Calculated properties

hybrid DFT (HSE06) run on C18H7F5 (space group C2/c) finished: calculated energy band gap = 2.50 eV
r2SCAN+rVV10 run on Nb₃S₂ (001) surface (space group I4/mmm) finished: work function = 4.16 eV
DFT (r2SCAN) run on CCr₂N (space group C2/m) finished: modulus of rigidity (G) = 167 GPa, Young's modulus of elasticity = 414 GPa
DFT (r2SCAN) run on HfCuSiAs (space group P4/nmm), As 3d core level, reference: arsenic, in space group 166 finished: XPS binding energy referenced to E_F = 40.97 eV, binding energy shift ΔE_B = -0.73 eV, initial-state core-level shift = -0.74 eV, final-state contribution to the core-level shift = 0.01 eV